Computed values

C11H12O4 [No. 9] by r2SCAN+rVV10 shifted to the HSE06 gap -> refractive index at 589 nm (at 28° from c) 1.57, refractive index at 589 nm (along b) 1.82, refractive index at 589 nm (at 41° from a) 1.87
SrEu2(AsO4)2 [R-3m] by r2SCAN shifted to the HSE06 gap -> refractive index at 589 nm (across c) 1.90, refractive index at 589 nm (along c) 1.92
Ce2Cs3LaTe6 [No. 12] by r2SCAN+rVV10 shifted to the HSE06 gap -> refractive index at 589 nm (perpendicular to the ab plane) 2.27, refractive index at 589 nm (along a) 2.39, refractive index at 589 nm (along b) 2.39
Na4MgU3N8 [R-3m] by r2SCAN shifted to the HSE06 gap + spin-orbit coupling -> refractive index at 589 nm (across c) 2.84, refractive index at 589 nm (along c) 2.25
CsZnRhF6 [Imma] by r2SCAN shifted to the HSE06 gap -> refractive index at 589 nm (along a) 1.68, refractive index at 589 nm (along b) 1.63, refractive index at 589 nm (along c) 1.62
CoO5ScSr2 [No. 4] by r2SCAN+U shifted to the HSE06 gap -> refractive index at 589 nm (along b) 2.05, refractive index at 589 nm (at 6° from c) 2.07, refractive index at 589 nm (nearly perpendicular to the bc plane) 2.09
orthorhombic palladium disulfide by r2SCAN+rVV10 shifted to the HSE06 gap -> refractive index at 589 nm (along a) 4.98, refractive index at 589 nm (along b) 4.67, refractive index at 589 nm (along c) 3.21
LiFeBr3 [Ama2] by r2SCAN+U+rVV10 shifted to the HSE06 gap -> refractive index at 589 nm (along a) 1.98, refractive index at 589 nm (along b) 1.98, refractive index at 589 nm (along c) 2.00
GaNd3O6 [No. 36] by r2SCAN shifted to the HSE06 gap -> refractive index at 589 nm (along a) 1.97, refractive index at 589 nm (along b) 1.97, refractive index at 589 nm (along c) 1.99
ClCsI2Pb [No. 123] by r2SCAN+rVV10 shifted to the HSE06 gap -> refractive index at 589 nm (across c) 2.73, refractive index at 589 nm (along c) 2.12
C6H16B10 [No. 2] by r2SCAN+rVV10 shifted to the HSE06 gap -> refractive index at 589 nm (at 40° from a) 1.74, refractive index at 589 nm (at 58° from a) 1.77, refractive index at 589 nm (at 33° from b) 1.83
H3O16P4V2 [No. 1] by r2SCAN+U shifted to the HSE06 gap -> refractive index at 589 nm (nearly perpendicular to the ab plane) 2.10, refractive index at 589 nm (at 14° from b) 2.18, refractive index at 589 nm (at 28° from a) 2.31
Pb3Se4Sr [No. 139] by r2SCAN+rVV10 shifted to the HSE06 gap -> refractive index at 589 nm (across c) 4.88, refractive index at 589 nm (along c) 4.21
AgCl6LiPt [No. 163] by r2SCAN shifted to the HSE06 gap -> refractive index at 589 nm (across c) 2.49, refractive index at 589 nm (along c) 2.56
Pu2S2Se [No. 71] by r2SCAN+rVV10 shifted to the HSE06 gap -> refractive index at 589 nm (along a) 3.05, refractive index at 589 nm (along b) 2.73, refractive index at 589 nm (along c) 3.04
Cl8Hg2NaTl [No. 2] by r2SCAN+rVV10 shifted to the HSE06 gap -> refractive index at 589 nm (at 38° from b) 1.91, refractive index at 589 nm (at 45° from a) 2.04, refractive index at 589 nm (at 43° from c) 2.11
AlCs2RbSb2 [No. 72] by r2SCAN+rVV10 shifted to the HSE06 gap -> refractive index at 589 nm (along a) 3.44, refractive index at 589 nm (along b) 3.01, refractive index at 589 nm (along c) 3.25
C9H14N3O10S3Tb [P-1] by r2SCAN+rVV10 shifted to the HSE06 gap -> refractive index at 589 nm (at 33° from c) 1.66, refractive index at 589 nm (at 45° from a) 1.84, refractive index at 589 nm (at 47° from b) 1.93
C2H10MoN2O10S2 [No. 15] by r2SCAN+U+rVV10 shifted to the HSE06 gap -> refractive index at 589 nm (at 51° from a) 1.74, refractive index at 589 nm (along b) 1.75, refractive index at 589 nm (at 21° from c) 1.84
CaMg7Si8O24 [P1] by r2SCAN shifted to the HSE06 gap -> refractive index at 589 nm (at 39° from a) 1.63, refractive index at 589 nm (along b) 1.64, refractive index at 589 nm (at 26° from c) 1.65
CsNaS [No. 129] by r2SCAN+rVV10 shifted to the HSE06 gap -> refractive index at 589 nm (across c) 1.97, refractive index at 589 nm (along c) 1.99
neodymium heptatantalate (NdTa7O19) [No. 188] by r2SCAN shifted to the HSE06 gap -> refractive index at 589 nm (across c) 2.19, refractive index at 589 nm (along c) 2.26
Ag6MgS4 [P42/nmc] by r2SCAN shifted to the HSE06 gap -> refractive index at 589 nm (across c) 2.84, refractive index at 589 nm (along c) 2.75
CuMgO7P2 [No. 5] by r2SCAN shifted to the HSE06 gap -> refractive index at 589 nm (at 31° from a) 1.63, refractive index at 589 nm (along b) 1.73, refractive index at 589 nm (at 47° from c) 1.74
GaO4TlZn [No. 160] by r2SCAN shifted to the HSE06 gap -> refractive index at 589 nm (across c) 2.28, refractive index at 589 nm (along c) 2.24
KCoTiSe3 [P21/m] by r2SCAN shifted to the HSE06 gap -> refractive index at 589 nm (at 5° from a) 2.76, refractive index at 589 nm (nearly perpendicular to the ab plane) 3.43, refractive index at 589 nm (along b) 3.26
C2KO6V [No. 2] by r2SCAN+U shifted to the HSE06 gap -> refractive index at 589 nm (at 33° from c) 1.56, refractive index at 589 nm (at 26° from b) 1.77, refractive index at 589 nm (at 6° from a) 1.83
AlGaHgTe4 [No. 82] by r2SCAN shifted to the HSE06 gap + spin-orbit coupling -> refractive index at 589 nm (across c) 3.64, refractive index at 589 nm (along c) 3.59
AsCdP [No. 24] by r2SCAN shifted to the HSE06 gap -> refractive index at 589 nm (along a) 4.22, refractive index at 589 nm (along b) 3.82, refractive index at 589 nm (along c) 4.28
AgCsSe2Zn [No. 67] by r2SCAN+rVV10 shifted to the HSE06 gap -> refractive index at 589 nm (along a) 2.49, refractive index at 589 nm (along b) 2.36, refractive index at 589 nm (along c) 2.48
HoKO12P4 [No. 15] by r2SCAN shifted to the HSE06 gap -> refractive index at 589 nm (along b) 1.61, refractive index at 589 nm (at 7° from a) 1.61, refractive index at 589 nm (nearly perpendicular to the ab plane) 1.64
Br5LiSnTl2 [No. 36] by r2SCAN+rVV10 shifted to the HSE06 gap -> refractive index at 589 nm (along a) 2.37, refractive index at 589 nm (along b) 2.31, refractive index at 589 nm (along c) 2.30